formula & symmetry & system & functional & S(298.15 K) [J/(mol K)] & experiment \\
\hline
bismuth oxysulfide (Bi2O2S) & P$\bar{3}$m1, no. 164 & - & PET-OMAD-S (machine-learned potential) & 164.50 & - \\
2H-AgGaO2 & P63/mmc & - & PET-OMAD-S (machine-learned potential) & 91.72 & - \\
NbIr & P4/mmm & - & DFT (PBEsol) & 72.34 & - \\
NaZnAs & P4/nmm & - & PET-OMAD-S (machine-learned potential) & 112.14 & - \\
4H-germanium (Ge) & - & - & PET-OMAD-S (machine-learned potential) & 33.02 & Ge (cubic, Fd-3m): standard entropy = 31.09 J/(mol K) (298.15 K) \\
Pd2In3 & P-3m1 & - & DFT (PBEsol) & 209.30 & - \\
hexagonal potassium antimonide (K3Sb) & - & - & DFT (PBEsol) & 204.04 & - \\
osmium (Os) & P6$_3$/mmc, no. 194 & under 1.5 GPa & DFT (PBEsol) & 31.55 & Os (hcp, P63/mmc) at ambient pressure: standard entropy = 32.6 J/(mol K) (298 K) \\